Calculated properties

| Compound | Space group | Theory | Result |
|---|---|---|---|
| Ba3Mg20In14 | Pm-3m | r²SCAN | mean Bader charge (Ba) 1.15 e; mean Bader charge (Mg) 1.33 e; mean Bader charge (In) -2.14 e |
| Sr2CuZn4Si3 | P-4m2 | r²SCAN | mean Bader charge (Sr) 1.36 e; mean Bader charge (Cu) -0.28 e; mean Bader charge (Zn) -0.04 e; mean Bader charge (Si) -0.75 e |
| Pd4Ag3Te | I4/mmm | r²SCAN | mean Bader charge (Pd) -0.15 e; mean Bader charge (Ag) 0.11 e; mean Bader charge (Te) 0.26 e |
| Sr3Au2Sn | P4/mmm | r²SCAN | mean Bader charge (Sr) 1.34 e; mean Bader charge (Au) -1.34 e; mean Bader charge (Sn) -1.35 e |
| ordered Cu3Ge0.75Si0.25 | P4/mmm | r²SCAN | mean Bader charge (Cu) 0.03 e; mean Bader charge (Ge) -0.12 e; mean Bader charge (Si) 0.02 e |
| Pb2HgSnBr8 | P2/m | r2SCAN+rVV10 | mean Bader charge (Pb) 1.21 e; mean Bader charge (Hg) 0.81 e; mean Bader charge (Sn) 1.22 e; mean Bader charge (Br) -0.56 e |
| ordered BaSe1.5S0.5 | P1 | r2SCAN+rVV10 | mean Bader charge (Ba) 1.47 e; mean Bader charge (Se) -0.69 e; mean Bader charge (S) -0.86 e |
| Cs2RbBi2Cl9 | P321 | r2SCAN+rVV10 | mean Bader charge (Cs) 0.89 e; mean Bader charge (Rb) 0.90 e; mean Bader charge (Bi) 1.71 e; mean Bader charge (Cl) -0.68 e |
| L21 Rh2MnPb | - | r²SCAN | mean Bader charge (Rh) -0.62 e; mean Bader charge (Mn) 0.85 e; mean Bader charge (Pb) 0.39 e |
| CsV4Se8O24Cl | I4 | r2SCAN+U | mean Bader charge (Cs) 0.93 e; mean Bader charge (V) 2.20 e; mean Bader charge (Se) 2.11 e; mean Bader charge (Cl) -0.66 e; mean Bader charge (O) -1.08 e |
| K2SrGaBr5 | Cmc21 | r2SCAN+rVV10 | mean Bader charge (K) 0.86 e; mean Bader charge (Sr) 1.58 e; mean Bader charge (Ga) 0.64 e; mean Bader charge (Br) -0.79 e |
| Sr2Ir3InGa4 | P-4m2 | r²SCAN | mean Bader charge (Sr) 1.40 e; mean Bader charge (Ir) -1.37 e; mean Bader charge (In) 0.19 e; mean Bader charge (Ga) 0.28 e |
| MnIn2Cr2S6 | C2/m | r²SCAN | mean Bader charge (Mn) 1.28 e; mean Bader charge (In) 1.21 e; mean Bader charge (Cr) 1.35 e; mean Bader charge (S) -1.06 e |
| MgAl2S4 | R-3m | r2SCAN+rVV10 | mean Bader charge (Mg) 1.70 e; mean Bader charge (Al) 2.33 e; mean Bader charge (S) -1.59 e |
| CsGeVCl6 | P312 | r2SCAN+U+rVV10 | mean Bader charge (Cs) 0.90 e; mean Bader charge (Ge) 1.21 e; mean Bader charge (V) 1.78 e; mean Bader charge (Cl) -0.65 e |
| Sc2PdIn8 | P4/mmm | r²SCAN | mean Bader charge (Sc) 1.38 e; mean Bader charge (Pd) -0.87 e; mean Bader charge (In) -0.24 e |
| Pd2PtAs | Cmcm | r²SCAN | mean Bader charge (Pd) 0.00 e; mean Bader charge (Pt) -0.28 e; mean Bader charge (As) 0.29 e |
| BaEu2Si3O10 | P21/m | r²SCAN | mean Bader charge (Ba) 1.67 e; mean Bader charge (Eu) 2.17 e; mean Bader charge (Si) 3.31 e; mean Bader charge (O) -1.60 e |
| HoCr6Ge6 | Amm2 | r²SCAN | mean Bader charge (Ho) 1.55 e; mean Bader charge (Cr) 0.50 e; mean Bader charge (Ge) -0.76 e |
| MgPtPuO6 | P-31c | r²SCAN | mean Bader charge (Mg) 1.78 e; mean Bader charge (Pt) 1.64 e; mean Bader charge (Pu) 2.62 e; mean Bader charge (O) -1.01 e |
| CuAgAuAl | F-43m | r²SCAN | mean Bader charge (Cu) 0.20 e; mean Bader charge (Ag) -0.48 e; mean Bader charge (Au) -1.43 e; mean Bader charge (Al) 1.72 e |
| La2V2N3 | C2/m | r²SCAN | mean Bader charge (La) 1.34 e; mean Bader charge (V) 1.26 e; mean Bader charge (N) -1.73 e |
| C19H10O3 | P-1 | r2SCAN+rVV10 | mean Bader charge (C) 0.15 e; mean Bader charge (H) 0.08 e; mean Bader charge (O) -1.18 e |
| Cs2Re2S5 | R-3c | r2SCAN+rVV10 | mean Bader charge (Cs) 0.81 e; mean Bader charge (Re) 0.98 e; mean Bader charge (S) -0.72 e |
| BaCaCoO4 | P21/m | r2SCAN+U | mean Bader charge (Ba) 1.61 e; mean Bader charge (Ca) 1.59 e; mean Bader charge (Co) 1.65 e; mean Bader charge (O) -1.21 e |
| Y3SiTe2 | Immm | r2SCAN+rVV10 | mean Bader charge (Y) 1.70 e; mean Bader charge (Si) -2.19 e; mean Bader charge (Te) -1.46 e |
| La2Rh4AuGe3 | P-4m2 | r²SCAN | mean Bader charge (La) 1.64 e; mean Bader charge (Rh) -0.70 e; mean Bader charge (Au) -0.60 e; mean Bader charge (Ge) 0.04 e |
| (O2)Pd2(HF)2(HF2)F8 | P-1 | r2SCAN+rVV10 | mean Bader charge (Pd) 1.90 e; mean Bader charge (O) 0.29 e; mean Bader charge (H) 0.75 e; mean Bader charge (F) -0.55 e |
| VPt9Sn2 | P4/mmm | r²SCAN | mean Bader charge (V) 1.45 e; mean Bader charge (Pt) -0.43 e; mean Bader charge (Sn) 1.22 e |
| C22H30CdCl2N10O6S2 | P-1 | r2SCAN+rVV10 | mean Bader charge (Cd) 1.22 e; mean Bader charge (C) 0.36 e; mean Bader charge (O) -0.75 e; mean Bader charge (N) -0.78 e; mean Bader charge (H) 0.16 e; mean Bader charge (S) -0.11 e |
| Y2ScP3 | I4/mmm | r²SCAN | mean Bader charge (Y) 1.84 e; mean Bader charge (Sc) 1.75 e; mean Bader charge (P) -1.81 e |
| Y5AuGa2 | I4/mcm | r²SCAN | mean Bader charge (Y) 1.41 e; mean Bader charge (Au) -2.97 e; mean Bader charge (Ga) -2.04 e |